{"compound": "Zn₅AuCu₆", "space_group": "Immm", "method": "DFT (r2SCAN)", "ΔEf [eV/atom]": -0.1}
{"compound": "SrGeO₃", "space_group": "Pm3̄m", "method": "optB88-vdW", "ΔEf [eV/atom]": -2.4}